DFT results

Sc3In2GaN6 (P3m1, No. 156), +3.38% shear strain between [1-100] and [0001]; PBEsol; wavenumber of the lowest-lying optical phonon at the Brillouin zone centre (negative if imaginary) 54.83 cm^-1
CoPt8 (I4/mmm, No. 139), at 5 GPa; r²SCAN; wavenumber of the lowest-lying optical phonon at the Brillouin zone centre (negative if imaginary) 96.84 cm^-1
Ba2IrCuIn4 (Amm2, No. 38); PET-MAD-S 1.6 (machine-learned potential); wavenumber of the lowest-lying optical phonon at the Brillouin zone centre (negative if imaginary) 56.74 cm^-1
ZrGe2O6 (P-31m, No. 162); PET-MAD-S 1.6 (machine-learned potential); wavenumber of the lowest-lying optical phonon at the Brillouin zone centre (negative if imaginary) 178.1 cm^-1; directionally averaged lattice thermal conductivity κ_L at 300 K 16.61 W/(m K); lattice thermal conductivity perpendicular to the c axis at 300 K 17.37 W/(m K); c-axis κ_lat at 300 K 15.08 W/(m K); isotopically pure lattice thermal conductivity κ_pure at 300 K, averaged over x, y and z 17.07 W/(m K)
chalcopyrite ZnSiSb2, -0.5% biaxial strain in the (100) plane; PBEsol; wavenumber of the lowest-lying optical phonon at the Brillouin zone centre (negative if imaginary) 51.86 cm^-1
NbTiMo2 (Imm2, No. 44); PET-OMAD-S (machine-learned potential); wavenumber of the lowest-lying optical phonon at the Brillouin zone centre (negative if imaginary) 172.0 cm^-1
MnCo2Ga3 (P4/mmm, No. 123), -3.6% biaxial strain in the (110) plane; PBEsol; wavenumber of the lowest-lying optical phonon at the Brillouin zone centre (negative if imaginary) 106.6 cm^-1
TiAu8 (I4/mmm, No. 139); MACE-MPA-0 (machine-learned potential); wavenumber of the lowest-lying optical phonon at the Brillouin zone centre (negative if imaginary) 44.44 cm^-1
YOs2GeAs (I4mm, No. 107); MACE-MPA-0 (machine-learned potential); wavenumber of the lowest-lying optical phonon at the Brillouin zone centre (negative if imaginary) 82.49 cm^-1
Pb7STe6 (R-3m); PBEsol; wavenumber of the lowest-lying optical phonon at the Brillouin zone centre (negative if imaginary) 23.17 cm^-1
Mg2HgO3 (Pmmm, No. 47); PET-OMAD-S (machine-learned potential); wavenumber of the lowest-lying optical phonon at the Brillouin zone centre (negative if imaginary) -72.77 cm^-1
ordered Mg0.5Hg0.5S0.25Se0.75 (P3m1, No. 156), -3% biaxial strain in the (10-10) plane; HISS; wavenumber of the lowest-lying optical phonon at the Brillouin zone centre (negative if imaginary) 20.13 cm^-1
CsSrBr3 (Pnma); PET-OMat-S (machine-learned potential); wavenumber of the lowest-lying optical phonon at the Brillouin zone centre (negative if imaginary) 14.86 cm^-1
In5GaP4As2 (P3m1, No. 156); PBEsol; wavenumber of the lowest-lying optical phonon at the Brillouin zone centre (negative if imaginary) 30.77 cm^-1; directionally averaged lattice thermal conductivity κ_L at 300 K 19.00 W/(m K); lattice thermal conductivity perpendicular to the c axis at 300 K 20.35 W/(m K); isotopically pure lattice thermal conductivity κ_pure at 300 K, averaged over x, y and z 19.08 W/(m K)
Ba2PtGa (R3m, No. 160); HSE06; wavenumber of the lowest-lying optical phonon at the Brillouin zone centre (negative if imaginary) 42.27 cm^-1
Ta3W2Ti (P3m1); PET-MAD-S 1.6 (machine-learned potential); wavenumber of the lowest-lying optical phonon at the Brillouin zone centre (negative if imaginary) 98.69 cm^-1
ZrSnSe4 (P2/m); HSE06+D3(BJ); wavenumber of the lowest-lying optical phonon at the Brillouin zone centre (negative if imaginary) 36.44 cm^-1
ordered Ge1.5Si1.5C (Pmm2, No. 25), at 1.5 GPa; GFN1-xTB (tight binding); wavenumber of the lowest-lying optical phonon at the Brillouin zone centre (negative if imaginary) 75.61 cm^-1
BaLaCuSe3 (Cmcm, No. 63); PBEsol0; wavenumber of the lowest-lying optical phonon at the Brillouin zone centre (negative if imaginary) 44.60 cm^-1
ordered Cs1.5Rb0.5Te (P-4m2, No. 115); PET-OMat-S (machine-learned potential); wavenumber of the lowest-lying optical phonon at the Brillouin zone centre (negative if imaginary) 33.79 cm^-1
ordered HfS1.5Se0.5 (P-3m1, No. 164); MACE-MPA-0+D3(BJ) (machine-learned potential); wavenumber of the lowest-lying optical phonon at the Brillouin zone centre (negative if imaginary) 49.24 cm^-1
Ta2Pt (I4/mmm); r²SCAN; wavenumber of the lowest-lying optical phonon at the Brillouin zone centre (negative if imaginary) 101.8 cm^-1
monoclinic SiAs (C2/m, No. 12), at 3 GPa; rVV10; wavenumber of the lowest-lying optical phonon at the Brillouin zone centre (negative if imaginary) 67.28 cm^-1
SrInAlTe4 (P4/nbm, No. 125); PET-MAD-S 1.6 (machine-learned potential); wavenumber of the lowest-lying optical phonon at the Brillouin zone centre (negative if imaginary) 46.59 cm^-1; directionally averaged lattice thermal conductivity κ_L at 300 K 1.495 W/(m K); lattice thermal conductivity perpendicular to the c axis at 300 K 1.171 W/(m K); c-axis κ_lat at 300 K 2.142 W/(m K); isotopically pure lattice thermal conductivity κ_pure at 300 K, averaged over x, y and z 1.508 W/(m K)